Calculated properties

HSE run on ReFePt (No. 156) (remark: not the ground state; doubtful) finished: unit-cell volume = 42.95 Å³, number of formula units Z = 1
r²SCAN+rVV10 run on Zn5TeSe4 (No. 160) finished: unit-cell volume (hexagonal axes) = 705.9 Å³, number of formula units Z = 3
r²SCAN run on Sr2ScO3Cl (P4/nmm) finished: unit-cell volume = 235.1 Å³, number of formula units Z = 2
r²SCAN run on CsZn4P3 (No. 166) finished: unit-cell volume (hexagonal axes) = 512.8 Å³, number of atoms in the cell = 24, volume per atom = 21.37 Å³
HSE03 run on Hg2SiGeSe2 (No. 7) (remark: doubtful: it relaxed to a cell whose proportions differ from the given one's by over 8%) finished: unit-cell volume = 330.5 Å³, number of formula units Z = 2
r²SCAN run on Ag3Sn (Fm-3m) finished: unit-cell volume = 303.8 Å³, number of atoms in the cell = 16
r²SCAN run on Sr2GaO3Br (No. 129) finished: unit-cell volume (Z = 2) = 238.4 Å³, volume per atom = 17.03 Å³
HSE run on RbBaAs (P-62m) finished: unit-cell volume (9 atoms) = 337.1 Å³
GGA-PBEsol run on Hf5NiSb3 (No. 193) finished: unit-cell volume = 351.2 Å³, number of atoms in the cell = 18, volume per atom = 19.51 Å³
r²SCAN run on CsKAu2S4 (No. 127) finished: unit-cell volume = 439.8 Å³, number of formula units Z = 2
r²SCAN run on La4Al3 (No. 148) finished: unit-cell volume (hexagonal axes) = 1200 Å³, number of formula units Z = 6
GGA-PBEsol run on bcc iron finished: unit-cell volume = 21.66 Å³, number of atoms in the cell = 2
GFN1-xTB (tight binding) run on GaAlAsP (No. 6) finished: unit-cell volume = 177.7 Å³, number of formula units Z = 2
r²SCAN+rVV10 run on PbZnIn2Se4 (No. 23) finished: unit-cell volume (16 atoms) = 396.8 Å³
r²SCAN run on MgZrF6 (P312) finished: unit-cell volume (8 atoms) = 105.4 Å³
GGA-PBEsol run on ZrPo (No. 194) finished: unit-cell volume (4 atoms) = 100.5 Å³